Computed values

r²SCANh gives B6Nd [Pm-3m, No. 221] a cell volume V (Z = 1) of 70.14 Å³.